First-principles data

- hexagonal Gd6CoTe2 (#189), -3% axial strain in the [0001] direction: PBEsol+DMFT electronic specific-heat coefficient γ 20.304 mJ/(mol K²)
- Nb8Co4SnSb3 (Cm): PBEsol+DMFT electronic specific-heat coefficient γ 38.99 mJ/(mol K²)
- orthorhombic V3In (#63): PBEsol+DMFT electronic specific-heat coefficient γ 10.844 mJ/(mol K²)
- trigonal ZrCo2P2 (#164): PBEsol+DMFT electronic specific-heat coefficient γ 13.755 mJ/(mol K²)
- L12 Ni3Ge: PBEsol+DMFT electronic specific-heat coefficient γ 7.832 mJ/(mol K²)
- tetragonal Pd8Ag (#139), (100) surface, thickness t = 8.3 Å: PBEsol+DMFT electronic specific-heat coefficient γ 48.879 mJ/(mol K²)
- orthorhombic Nb3Pd (#65), (010) surface, thickness t = 6.6 Å: PBEsol+DMFT electronic specific-heat coefficient γ 10.280 mJ/(mol K²)
- Hf4Cr2IrRh (P4/mmm): PBEsol+DMFT electronic specific-heat coefficient γ 19.408 mJ/(mol K²)
- Ta3Ni (Pm-3n): PBEsol+DMFT electronic specific-heat coefficient γ 8.052 mJ/(mol K²)
- hexagonal TiS2 (#194): PBEsol+DMFT electronic specific-heat coefficient γ 0.795 mJ/(mol K²) [measured: TiS2 (P-3m1): Sommerfeld coefficient = 0.81 mJ/(mol K²) (metallic, degenerate sample, low-temperature heat capacity)]
- monoclinic CaRu2S4O2 (#5): PBEsol+DMFT electronic specific-heat coefficient γ 12.915 mJ/(mol K²)
- Rh2Al3 (P-3m1): PBEsol+DMFT electronic specific-heat coefficient γ 7.175 mJ/(mol K²)
- hexagonal VGe2 (#180), -1% biaxial strain parallel to (0001): PBEsol+DMFT electronic specific-heat coefficient γ 8.214 mJ/(mol K²)
- Ti5Ga (Cmmm): PBEsol+DMFT electronic specific-heat coefficient γ 24.216 mJ/(mol K²)
- FeZn2 (Cmcm): PBEsol+DMFT electronic specific-heat coefficient γ 53.55 mJ/(mol K²)
- tetragonal Pt5Ni4Co (#123), shear strain of +1.8% between the [110] and [001] directions: PBEsol+DMFT electronic specific-heat coefficient γ 82.92 mJ/(mol K²)